First-principles data

Crystal & Symmetry & Theory & Result \\
\hline
NbS2Cl2 & C2/m & revPBE+D3 & volume of the unit cell 410.4 Å³; number of atoms in the cell 20 \\
GdIr$_{2}$B$_{2}$ & Fddd & r2SCAN & volume of the unit cell 587.6 Å³; number of atoms in the cell 40 \\
Ca2LaTaO6 & C2/m & r²SCAN+D3(BJ)-ATM & volume of the unit cell 283.8 Å³; number of atoms in the cell 20; volume per atom 14.19 Å³ \\
Ti$_{3}$GeO$_{8}$ & P3m1 & WC & volume of the unit cell (12 atoms) 283.0 Å³; volume per atom 23.59 Å³ \\
La$_{6}$SiAs$_{2}$Te$_{3}$ & C2/m & r²SCAN+rVV10 & volume of the unit cell (24 atoms) 762.2 Å³ \\
Sc$_{7}$Rh$_{2}$Se$_{2}$ & Imm2 & r2SCAN & volume of the unit cell (Z = 2) 445.5 Å³ \\
ZrCoGe & P6$_{3}$/mmc & r2SCAN & volume of the unit cell (Z = 2) 93.14 Å³; volume per atom 15.52 Å³ \\
La$_{2}$MgTe$_{3}$Se & Pnma & HSE06 & volume of the unit cell (28 atoms) 1047 Å³; volume per atom 37.40 Å³ \\
Tl$_{2}$CdSiTe$_{4}$ & I$\bar{4}$2m & r²SCAN+rVV10 & volume of the unit cell 503.7 Å³; number of atoms in the cell 16; volume per atom 31.48 Å³ \\
HfTi$_{2}$N$_{3}$ & C2/m & PBE+SOC & volume of the unit cell (12 atoms) 124.2 Å³ \\
Cd5 S1 Se1 Te3 & Cm & HSE06 & volume of the unit cell 636.6 Å³; number of atoms in the cell 20 \\
Ba-122 (Ba122) & - & MACE-MPA-0 (machine-learned potential) & volume of the unit cell 195.7 Å³; number of atoms in the cell 10 \\
KHInBP2O9 & P-1 & PBEsol+D3(BJ) & volume of the unit cell 347.4 Å³; number of atoms in the cell 30 \\
BeP$_{2}$O$_{4}$F$_{4}$ & Cc & r²SCAN+rVV10 & volume of the unit cell 581.2 Å³; number of atoms in the cell 44 \\
Sc$_{8}$Si$_{4}$TeSe$_{3}$ & R$\bar{3}$m & PBEsol & volume of the unit cell (hexagonal axes) 979.0 Å³; number of formula units Z 3 \\
Au$_{2}$HgGeS$_{3}$Se & Cm & AM05 & volume of the unit cell (16 atoms) 371.2 Å³; volume per atom 23.20 Å³ \\
Cu$_{2}$ScGaS$_{4}$ & I$\bar{4}$ & HSE06 & volume of the unit cell (16 atoms) 321.3 Å³; volume per atom 20.08 Å³ \\
Be$_{4}$SeS$_{3}$ & Amm2 & TM & volume of the unit cell 248.2 Å³; number of formula units Z 2 \\
Pb2CdHgSn4Se8 & P2/m & r2SCAN & volume of the unit cell 429.9 Å³; number of atoms in the cell 16 \\
La$_{2}$YTaO$_{7}$ & Cmmm & SevenNet-0+D3(BJ) (machine-learned potential) & volume of the unit cell 323.8 Å³; number of atoms in the cell 22; volume per atom 14.72 Å³ \\
CaRhAl & Pnma & r2SCAN & volume of the unit cell (12 atoms) 232.1 Å³ \\
NaH$_{2}$SI & Pmma & PBEsol & volume of the unit cell (10 atoms) 234.3 Å³ \\
YAlGa & P-6m2 & PET-OMat-S (machine-learned potential) & volume of the unit cell 62.33 Å³; number of atoms in the cell 3; volume per atom 20.78 Å³ \\
orthorhombic germanium selenide & - & MACE-MPA-0 (a learned potential that was trained on PBE), at its own relaxed structure and not DFT's & volume of the unit cell (Z = 4) 195.6 Å³ \\